Simulation summary

Sr2IrPdN (space group P4/mmm, no. 123) was studied in r2SCAN, where its unit cell volume equals 108.8 Å³, its number of formula units Z equals 1 and its volume per atom equals 21.75 Å³.
Ni3Ir2Pt2 (space group R-3m, no. 166) was studied in r2SCAN, where its unit cell volume (hexagonal axes) equals 279.3 Å³ and its number of formula units Z equals 3.
Within r2SCAN, Ba2AlSbO6 (space group Fm-3m, no. 225) is found to have a unit cell volume of 506.4 Å³ and a number of formula units Z of 4.
HfSSe (space group P3m1, no. 156) was studied in HSE06+D3(BJ), where its unit cell volume equals 199.5 Å³ and its number of atoms in the cell equals 9.